Calculated properties

| formula | symmetry | functional | result |
|---|---|---|---|
| Ta4NbRu3 | #123 | DFT-r2SCAN | volume of the unit cell 129.0 Å³; number of atoms in the cell 8; volume per atom 16.13 Å³ |
| MgMnNi2N | #123 | DFT-PBEsol | volume of the unit cell 54.46 Å³; number of formula units Z 1 |
| KOsF6 (potassium hexafluoroosmate(V)) | #166 | vdW-DF-C09 | volume of the unit cell (hexagonal axes) 350.1 Å³; number of formula units Z 3 |
| Cs3MnBr5 | #140 | DFT-PBE | volume of the unit cell 1531 Å³; number of formula units Z 4 |